Cu2FeO2(BO3) [P21/c]
functional: r2SCAN+U
splitting of the conduction edge between the spins: 0.00 eV